Computed values

Task: estimate the DFT (r2SCAN) result for NaTiO(PO4) (space group P21/c).
Answer: vibrational free energy (50 K) 84 meV/atom, vibrational free energy (100 K) 83 meV/atom, vibrational free energy (200 K) 75 meV/atom, vibrational free energy (298 K) 61 meV/atom, vibrational free energy (600 K) -14 meV/atom and vibrational free energy (1000 K) -167 meV/atom

Q: What does optB88-vdW give for Ga3InP4 (space group Pm-3m, #221)?
A: The formation energy is 0.02 eV/atom.

Task: estimate the DFT (r2SCAN) result for Ru3Nb (space group I4/mmm, #139) ([001] axis strained by -3.6%, remaining dimensions unchanged).
Answer: mean distance to the nearest neighbour 2.700 Å, shortest distance from Nb to its first shell of neighbours 2.700 Å and longest distance from Nb to its first shell of neighbours 2.730 Å

Task: estimate the DFT (r2SCAN) result for Sc8Rh2Al (space group Imm2).
Answer: absorption of a small sphere in water (400 to 700 nm) 18 μm²/μm³ and absorption of a small sphere in water (700 to 1350 nm) 5.2 μm²/μm³

Task: estimate the DFT (r2SCAN) result for Ni2Co13 (space group P-1, #2).
Answer: elastic constant (C44) 56.0 GPa, elastic constant (C55) 135 GPa, elastic constant (C66) 105 GPa, elastic constant (C14) -0.5 GPa, elastic constant (C15) -0.4 GPa and elastic constant (C16) 69.5 GPa

Q: What does DFT (r2SCAN) give for TiU3Ge5 (space group P63/mcm, #193)?
A: The nearest neighbours (Ti–Ge) is 2.65 Å, the nearest neighbours (Ge–Ge) is 2.87 Å and the nearest neighbours (U–Ge) is 2.93 Å.

Task: estimate the r2SCAN+rVV10 result for Ga2Ba6NF (space group Fm-3m, #225).
Answer: field gradient Vzz (F) 0.00 ×10²¹ V/m²

Task: estimate the DFT (r2SCAN) result for Ti2VCuN (space group P4/mmm).
Answer: states at the Fermi level per eV per atom of its element (Ti 3d) 0.83, states at the Fermi level per eV per atom of its element (V 3d) 0.58, states at the Fermi level per eV per atom of its element (Cu 3d) 0.17 and states at the Fermi level per eV per atom of its element (N 2p) 0.031

Task: estimate the DFT (r2SCAN) result for Ce2CaPN5 (space group I4/mcm, #140).
Answer: mean Bader charge (Ca) 1.55 e, mean Bader charge (Ce) 2.07 e, mean Bader charge (P) 3.49 e and mean Bader charge (N) -1.84 e

Q: What does r2SCAN+U give for CaMo2O4 (space group Pmmn)?
A: The magnetic moment is 0.00 μB/atom.

Q: What does DFT (PBEsol) give for Nb2V2CN (space group P3m1, #156)?
A: The density of states within about 0.2 eV of the Fermi level is 0.468 states/eV per atom.

Task: estimate the DFT (r2SCAN) result for Nb5Ta2Ti5 (space group C2/m, #12).
Answer: mean Bader basin volume (Ti) 12.7 Å³, mean Bader basin volume (Ta) 21.4 Å³ and mean Bader basin volume (Nb) 21.2 Å³

Task: estimate the r2SCAN with spin–orbit coupling result for Pt2RhCr (space group P4/mmm, #123).
Answer: orbital moments (spins along c, Cr) 0.062 μB, orbital moments (spins along [110], Cr) 0.085 μB and orbital moments (spins along [110], Pt) 0.072 μB

Q: What does hybrid DFT (HSE06) give for an interstitial Mg atom (Mg_i) in amorphous Y0.4O0.6 (mean across sites) (remark: this method missed its lab check; a learned potential made the glass; only 2 of 6 sites gave a value)?
A: The vertical level above valence band (charge +1 to +2) is 3.06 eV and the vertical level below conduction band (charge +1 to +2) is 2.13 eV.

Q: What does MS2 give for BiLaRb2S4 (space group P2/m, #10)?
A: The theoretical smallest direct gap is 2.409 eV.

Task: estimate the WC result for Co3Mn2Si (space group P-3m1, #164).
Answer: magnetic moment 1.50 μB/atom

Task: estimate the DFT (LDA) result for InSbSeTe2 (space group R3m) (at 8 GPa).
Answer: theoretical band gap 0.00 eV

Task: estimate the r2SCAN shifted to the HSE06 gap result for NpFeTlO6 (space group P-31c, #163).
Answer: theoretical onset above band gap 0.15 eV, onset of direct absorption at 10 per μm 2.98 eV, direct absorption at 589 nm 0.00 per μm and efficiency of an ideal solar cell 0.5 μm thick by direct absorption 9.2 %

Task: estimate the r2SCAN+D4 result for Ag3AsS4 (space group Pmn21, #31) (ε_biax = -1% in the (100) plane).
Answer: theoretical band gap 0.94 eV

Q: What does DFT (r2SCAN) give for the InLa3B(111) surface (space group Pm-3m, #221) (B termination above La3In)?
A: The work function is 3.85 eV.

Task: estimate the DFT (r2SCAN) result for PuSi2 (space group I41/amd).
Answer: mean Bader basin volume (Pu) 20.6 Å³ and mean Bader basin volume (Si) 18.1 Å³

Task: estimate the r2SCAN+rVV10 result for WSi2O7 (space group C2, #5).
Answer: volume 12.7 Å³/atom

Q: What does r2SCAN+U+rVV10 give for C4H20MnN4O18V6 (space group P-1, #2)?
A: The field gradient Vzz (Mn) is 1.80 ×10²¹ V/m², the field gradient's asymmetry (Mn) is 0.78, the quadrupole coupling size (Mn) is 14.4 MHz and the highest NQR line (Mn) is 3.94 MHz.

Task: estimate the rev-vdW-DF2 result for SrCu4As2 (space group R-3m).
Answer: formation energy -0.36 eV/atom

Q: What does DFT (r2SCAN) give for NiLi2Si3 (space group P63/mmc, #194)?
A: The states at the Fermi level is 0.13 per eV per atom.

Task: estimate the DFT (PBEsol) result for Pt2Cs3Se4 (space group C2/c, #15).
Answer: shear modulus 8 GPa and Young's modulus 20 GPa

Task: estimate the r2SCAN+rVV10 result for C8H5NOS2 (space group Pna21, #33).
Answer: electron density of states mass 3.7 m_e, effective density of conduction states at 300 K 1.8e+20 per cm³, distance to the next conduction band 0.00 eV, hole mass 11 m_e, hole density of states mass 18 m_e and effective density of valence states at 300 K 1.8e+21 per cm³

Q: What does DFT (PBEsol) give for AgSrSCl (space group P4/nmm, #129) (remark: without LO-TO splitting)?
A: The highest zone-center phonon is 269 cm-1.

Task: estimate the r2SCAN+rVV10 result for SiTeS (space group P21/c).
Answer: highest mode slope 1.7 cm-1/GPa, highest mode Gruneisen parameter 0.04, least Gruneisen parameter of modes from 50 cm-1 -0.1 and bulk modulus 14 GPa

Q: What does r2SCAN shifted to the HSE06 gap give for MoGdO4Br (space group P-1, #2)?
A: The refractive index at 589 nm (at 5° from b) is 1.99, the refractive index at 589 nm (at 12° from a) is 2.11 and the refractive index at 589 nm (nearly perpendicular to the ab plane) is 2.15.

Q: What does DFT (r2SCAN) give for AlAg2Ba (space group P63/mmc, #194)?
A: The plasma frequency is 4.98 eV, the rms Fermi velocity is 7.09 ×10⁵ m/s, the resistivity times mean free path is 16.2 ×10⁻¹⁶ Ω m², the lowest plasma frequency is 1.96 eV, the highest plasma frequency is 5.93 eV and the resistivity times mean free path along best axis is 11.8 ×10⁻¹⁶ Ω m².

Task: estimate the r2SCAN+rVV10 result for InPSe2S2 (space group P1, #1).
Answer: bulk modulus 25 GPa